Simulation summary

Compound  Symmetry  Method  Result
lithium mercury aluminum fluoride Li2HgAlF8  No. 65  r2SCAN shifted to the HSE06 gap  refractive index at 589 nm (along a) 1.13; refractive index at 589 nm (along b) 1.91; refractive index at 589 nm (along c) 1.55
RbHB2P2O9  No. 14  r2SCAN shifted to the HSE06 gap  refractive index at 589 nm (at 33° from c) 1.54; refractive index at 589 nm (at 40° from a) 1.55; refractive index at 589 nm (along b) 1.56
lead zinc titanium oxide PbZnTi2O6  No. 15  r2SCAN shifted to the HSE06 gap  refractive index at 589 nm (at 31° from a) 2.07; refractive index at 589 nm (at 55° from c) 2.17; refractive index at 589 nm (along b) 2.19
CH3OSCl  P21/c  r2SCAN+rVV10 shifted to the HSE06 gap  refractive index at 589 nm (perpendicular to the ab plane) 1.71; refractive index at 589 nm (along b) 1.75; refractive index at 589 nm (along a) 2.06
Cs2MgZn2S4  C2/m  r2SCAN+rVV10 shifted to the HSE06 gap  refractive index at 589 nm (at 3° from c) 2.18; refractive index at 589 nm (along b) 2.20; refractive index at 589 nm (nearly perpendicular to the bc plane) 2.24
potassium lithium copper selenide KLiCu2Se2  No. 164  r2SCAN shifted to the HSE06 gap  refractive index at 589 nm (across c) 3.06; refractive index at 589 nm (along c) 2.45
CaAl2Si6O16  No. 1  r2SCAN shifted to the HSE06 gap  refractive index at 589 nm (at 24° from a) 1.50; refractive index at 589 nm (nearly perpendicular to the ac plane) 1.52; refractive index at 589 nm (at 25° from c) 1.52
copper hafnium selenide Cu2HfSe3  No. 12  r2SCAN shifted to the HSE06 gap  refractive index at 589 nm (at 16° from a) 3.39; refractive index at 589 nm (along b) 3.45; refractive index at 589 nm (at 22° from c) 3.66
sodium chromium oxide Na4CrO4  No. 2  r2SCAN+U shifted to the HSE06 gap  refractive index at 589 nm (at 52° from b) 1.71; refractive index at 589 nm (at 40° from a) 1.73; refractive index at 589 nm (at 38° from c) 1.76
strontium magnesium manganese selenide SrMg2MnSe4  No. 63  r2SCAN shifted to the HSE06 gap  refractive index at 589 nm (along a) 2.56; refractive index at 589 nm (along b) 2.53; refractive index at 589 nm (along c) 2.55
GaPTeSe3  No. 1  r2SCAN+rVV10 shifted to the HSE06 gap  refractive index at 589 nm (at 45° from c) 3.02; refractive index at 589 nm (at 27° from b) 3.12; refractive index at 589 nm (at 46° from a) 3.21